Formula; Space group; Theory; Result
Nd3Ni13B2; P6/mmm, no. 191; r2SCAN; unit cell volume (Z = 1) 234.0 Å³
Ca4Zr4TiGe7O28; P1, no. 1; r2SCAN; unit cell volume (Z = 1) 594.9 Å³
Sc2Al3BN6; Cm, no. 8; PET-MAD-S 1.6 (machine-learned potential); "unit cell volume 258.0 Å³; number of atoms in the cell 24; volume per atom 10.75 Å³"
B2As; C2/m, no. 12; r2SCAN; "unit cell volume (Z = 12) 472.7 Å³; volume per atom 13.13 Å³"
6H-SiC; -; MACE-MPA-0 (machine-learned potential); "unit cell volume 126.8 Å³; number of formula units Z 6"
YScIn2N4; Cm, no. 8; PBE; unit cell volume (16 atoms) 209.9 Å³
VCrSi4; P4/mmm; r2SCAN; "unit cell volume 72.42 Å³; number of atoms in the cell 6"
FeAl2O4; Fd-3m, no. 227; revTPSS; "unit cell volume (56 atoms) 543.8 Å³; volume per atom 9.710 Å³"